With r2SCAN+rVV10, we obtain for ordered CdTe0.25Se0.5S0.25 (I-42m, tetragonal) a theoretical density of 5.51 g/cc, an energy relative to the most stable decomposition products of 11 meV atom⁻¹ and an energy of cohesion of 2.70 eV atom⁻¹.
With HSE06, we obtain for A15 V3Au (Pm-3n) (+2.4% biaxial strain in the (001) plane) a lowest q = 0 optical phonon frequency ν_opt (minus sign if imaginary) of 92.21 cm⁻¹.
Calculations on HgMnTeO6 (P312) with HSE06 yield an enthalpy of formation of -1.05 eV atom⁻¹.
With r2SCAN+rVV10, we obtain for BiHgI (C2/m, monoclinic) a me* (DOS) of 0.15 mₑ, a CB effective density of states at 300 K of 1.4e+18 cm^-3, a spacing of the two lowest CBs of 1.09 eV, a hole effective mass mh* of 0.71 mₑ, a density of states effective mass of holes of 0.98 mₑ and an effective density of states in the valence band at 300 K of 2.5e+19 cm^-3.
Calculations on Sc5Mg4Au (P4/mmm, tetragonal) with r²SCAN yield an ε′(633 nm) of -3.3 and an imaginary permittivity ε″ at 633 nm of 17.
With r2SCAN + spin-orbit coupling, we obtain for hole transport in MgMoO4 (C2/c, monoclinic) a peak τ-scaled power factor σS²/τ at 300 K of 8.9 ×10¹⁰ W/(m K² s), a peak τ-scaled power factor σS²/τ at 600 K of 16 ×10¹⁰ W/(m K² s) and a peak τ-scaled power factor σS²/τ at 900 K of 23 ×10¹⁰ W/(m K² s).
With r²SCAN, we obtain for Sr2AgIn12 (P4/nbm) a nearest-neighbour In–In distance of 2.81 angstrom, a minimum silver–indium bond distance d_min of 2.87 angstrom and a minimum strontium–indium bond distance d_min of 3.60 angstrom.
Calculations on cubic inverse perovskite Ca3SiO with r2SCAN shifted to the HSE06 gap yield a zero-frequency electronic refractive index of 3.81, an ε∞ of 14.5, a n at 589 nm of 3.21, a direct absorption edge (α = 1 μm⁻¹) of 0.46 eV, a computed onset energy in excess of the band gap Eg of 0.00 eV and a direct absorption edge (α = 10 μm⁻¹) of 1.11 eV.
With r²SCAN, we obtain for SrPd2As2 (P4/nmm, tetragonal) an unscreened Drude plasma energy of 4.07 eV, a lowest unscreened intraband plasma energy over electric-field directions of 2.29 eV, a lowest plasmon energy ħω_pl of 14.64 eV, a localized surface plasmon resonance quality factor −ε1/ε2 at 633 nm of 0.85, a solar-weighted absorptance of an optically thick sample of 39 % and a T_vis of a 10 nm film of 52 %.
With r²SCAN, we obtain for ScMn2B6 (Immm) a largest sphere-integrated spin magnetic moment of 1.78 Bohr magnetons.
With r2SCAN+rVV10, we obtain for the neutral point defect V_{Al} in ordered Ga0.2Al0.8Sb (Imm2, orthorhombic) (aluminum-rich environment, lattice site 4d at (x, y, z) = (0, 0.4, 0.0)) a formation energy without structural relaxation of 3.28 eV.
Calculations on the point defect V_{Sn} in In4Sn3O12 (P1, triclinic) (1a site (0.26, 0.08, 0.54), most favorable growth conditions for the defect) with r2SCAN with HSE06 band edges (remark: further charges may be stable) yield a defect formation energy at the valence band maximum (q = -2) of 10.87 eV, a defect formation energy at the valence band maximum (q = -3) of 12.79 eV and a defect formation energy at the valence band maximum (q = -4) of 14.71 eV.
Calculations on LiBiS2 (R-3m, rhombohedral) with HSE06 yield a computed smallest direct band-gap energy Eg,dir of 1.99 eV.
Calculations on CaEu(OH)2Br2 (P3m1) with HSE06 yield a computed bandgap of 2.64 eV.
Calculations on Nb2W2CN2 (Imm2, orthorhombic) with GGA-PBEsol yield an enthalpy of formation of -0.56 eV atom⁻¹.
With r2SCAN + spin-orbit coupling, we obtain for hole transport in Zn3Al2SeS5 (R3, rhombohedral) a peak τ-scaled power factor σS²/τ at 300 K of 11 ×10¹⁰ W/(m K² s), a peak τ-scaled power factor σS²/τ at 600 K of 22 ×10¹⁰ W/(m K² s) and a peak τ-scaled power factor σS²/τ at 900 K of 29 ×10¹⁰ W/(m K² s).
Calculations on defect chalcopyrite CdIn2Se4 (I-4) with r2SCAN+rVV10 and r2SCAN yield an elastic constant C16 of 0.6 GPa.
With r2SCAN+rVV10 with HSE06 band edges, we obtain for Se vacancy in SiSe2 (P21/c) (site 4e at 0.49 0.19 0.73) a (2+/0) transition level above the valence band of 0.22 eV, a (2+/0) transition level below the conduction band of 3.02 eV, a (0/-) acceptor level above the valence band of 2.65 eV, a (0/-) acceptor level below the conduction band of 0.60 eV, a (-/2-) double acceptor level above the valence band of 3.00 eV and a (-/2-) double acceptor level below the conduction band of 0.24 eV.
With r2SCAN with HSE06 band edges, we obtain for crystalline W3HfC4/hafnium oxide, with 4.5 O/nm² at the interface (remark: a learned potential made the glass; doubtful) a p-type Schottky barrier of 3.84 eV.
Calculations on KSrTiTaN4 (P4/nmm, tetragonal) with r²SCAN yield a theoretical density of 5.45 g/cc, an energy relative to the most stable decomposition products of 49 meV atom⁻¹ and an energy of cohesion of 5.62 eV atom⁻¹.
With HSE06, we obtain for BaCa2S3 (Immm, orthorhombic) a computed bandgap of 3.23 eV.
Calculations on Sm2BiO2(001) (I4/mmm, tetragonal) (a half-occupied layer of Bi termination above Sm) with r²SCAN yield an outward displacement of the outermost Bi atoms relative to the slab centre of -0.08 angstrom.
With r²SCAN, we obtain for La3ScIr8 (R3m) a density of states at the Fermi energy of 0.40 per eV per atom.
Calculations on the point defect F_{S} in perovskite BaZrS3 (Pnma, orthorhombic) (Wyckoff position 4c at (0.5, 0.25, 0.56)) with r2SCAN+rVV10 with HSE06 band edges yield a (+/0) donor level above the valence band of 1.81 eV and a (+/0) donor level below the conduction band of 0.00 eV.